Computed values

## CrSbS4 in C2/m
r²SCAN+rVV10 results
unsigned on-site spin magnetic moment (Cr, w/ SOC): 2.67 μ_B

## Cd3Zn5Se4Te4 in R3m
PET-OMAD-S (machine-learned potential) results
formation enthalpy: -0.46 eV/atom

## PtCuO4 in I41md
DFT-HSE06 results
remark: doubtful
average volume per atom: 10.2 Å3/atom

## YbCdGe in P-62m
DFT-r2SCAN results
Drude plasma energy ħΩ_p: 1.02 eV
rms electron group velocity at EF: 2.66 ×10⁵ m/s
ρ0λ product: 140 ×10⁻¹⁶ Ω m²
ωp,min: 0.80 eV
Drude plasma energy (maximum over directions): 1.36 eV
product of resistivity and electron mean free path along the most favourable axis: 82.7 ×10⁻¹⁶ Ω m²